* orthorhombic AgCNS: PBEsol volume of the unit cell 313.2 Å³, number of atoms in the cell 16, volume per atom 19.57 Å³
* Pb6S5Se (space group P-6m2): PET-MAD-S 1.6 (machine-learned potential) cell volume V 396.6 Å³, number of atoms in the cell 12
* BiGaSe2Te (space group R3m): PET-MAD-S 1.6+D3(BJ) (machine-learned potential) unit cell volume (hexagonal axes) 404.5 Å³, number of formula units Z 3
* Mn2FeWO6 (space group P1): r2SCAN+U conventional cell volume (Z = 1) 114.0 Å³, volume per atom 11.40 Å³
* Hf2Nb2TaTi3C8 (space group P1): r2SCAN unit cell volume 178.0 Å³, number of atoms in the cell 16
* iron (space group Fm-3m): SevenNet-l3i5 (machine-learned potential) cell volume 42.63 Å³, number of atoms in the cell 4
* Ba2Ru2ZnSb4 (space group P-4m2): r2SCAN cell volume (9 atoms) 241.1 Å³
* Sr2ZnO3 (space group Pnma): rigid-ion Morse (force field) unit-cell volume (Z = 4) 353.8 Å³
* Hf3SnS7Se (space group P3m1): LDA volume of the conventional unit cell (12 atoms) 255.2 Å³
* In2Se2S3 (space group C2/m): r2SCAN+D3(BJ) unit-cell volume 351.6 Å³, number of atoms in the cell 14
* C16H15NO4S (space group P-1): r2SCAN+rVV10 unit cell volume 698.6 Å³, number of formula units Z 2
* K2NaIrH6 (space group Fm-3m): PET-MAD-S 1.6 (machine-learned potential) unit cell volume (Z = 4) 521.9 Å³
* Nb6CoCu (space group Pm-3): PBEsol unit cell volume 127.8 Å³, number of atoms in the cell 8
* Pb2LaNbS6 (space group Pmm2): PBEsol unit-cell volume (Z = 1) 286.1 Å³
* HfCoPt2 (space group I4/mmm): PET-OMat-S (machine-learned potential) volume of the conventional unit cell (8 atoms) 123.7 Å³
* LuCuSbF (space group P4/nmm): r2SCAN volume of the conventional unit cell (8 atoms) 138.1 Å³